DFT results

Crystal; Symmetry; System; Method; Remark; Result; observed
TaSe3; P21/m; -; r2SCAN+rVV10; -; "E_above_hull 0.0 meV atom⁻¹; atomization energy per atom 4.87 eV/atom; density of states at the Fermi level 0.15 per eV per atom; unrenormalised electronic heat capacity coefficient 1.44 mJ/(mol K²); density 7.94 g/cm3; heat of formation with spin-orbit effects included -0.758 eV/atom"; -
SrAg2S2; P-3m1; -; PET-OMAD-S (machine-learned potential); -; S_298.15 202.50 J/(mol K); -
EuRuTeO6; P-31c; -; r²SCAN; -; "E_above_hull 15 meV atom⁻¹; atomization energy per atom 4.84 eV/atom; density of states at the Fermi level 0.52 per eV per atom; unrenormalised electronic heat capacity coefficient 11.07 mJ/(mol K²); density 6.52 g/cm3; heat of formation with spin-orbit effects included -1.748 eV/atom"; -
NiAu2Zn; Fm-3m; -; PBEsol+DMFT; -; electronic heat capacity coefficient 6.972 mJ/(mol K²); -
Bi2MgO5; Cmcm; -; r²SCAN; -; "E_above_hull 135 meV atom⁻¹; atomization energy per atom 4.00 eV/atom; density of states at the Fermi level 0.28 per eV per atom; unrenormalised electronic heat capacity coefficient 5.36 mJ/(mol K²); density 7.02 g/cm3; heat of formation with spin-orbit effects included -1.318 eV/atom"; -
Zr4Rh2N; Fd-3m; -; r²SCAN; -; "E_above_hull 0.0 meV atom⁻¹; atomization energy per atom 6.60 eV/atom; density of states at the Fermi level 0.88 per eV per atom; unrenormalised electronic heat capacity coefficient 14.56 mJ/(mol K²); density 8.16 g/cm3"; -
Gd3Ru4Ge13; Pm-3n; -; r²SCAN; -; "E_above_hull 66 meV atom⁻¹; atomization energy per atom 4.79 eV/atom; density of states at the Fermi level 0.34 per eV per atom; unrenormalised electronic heat capacity coefficient 16.0 mJ/(mol K²); density 8.24 g/cm3"; -
Cu2Fe2Co2SnGe3; Pmm2; -; PBEsol+DMFT; -; electronic heat capacity coefficient 34.64 mJ/(mol K²); -
Y2RhIr; P4/mmm; -; r²SCAN; -; "E_above_hull 12 meV atom⁻¹; atomization energy per atom 6.08 eV/atom; density of states at the Fermi level 0.44 per eV per atom; unrenormalised electronic heat capacity coefficient 4.12 mJ/(mol K²); density 9.86 g/cm3; heat of formation with spin-orbit effects included -0.865 eV/atom"; -
Fe2B; I4/mcm; biaxially strained by -1.2% in the (001) plane; PBEsol+DMFT; -; electronic heat capacity coefficient 29.958 mJ/(mol K²); unstrained Fe2B (I4/mcm): Sommerfeld coefficient 10.641 mJ/(mol K²)
YSc2Al3N6; P3m1; -; PET-OMAD-S (machine-learned potential); -; "frequency of the lowest Γ-point optical mode (negative values denote imaginary frequencies) 102.7 cm-1; average linear thermal expansion coefficient at 300 K 9.332 10⁻⁶/K; Grüneisen parameter at 300 K 1.969; heat capacity at 300 K under constant pressure 228.2 J/(mol K); S_298.15 192.8 J/(mol K)"; -
amorphous Ge44Te45Se11; -; -; r2SCAN+rVV10; a learned potential made the glass; "vibrational entropy at 300 K 5.39 k_B per atom; zero-point vibrational energy 21.8 meV atom⁻¹"; -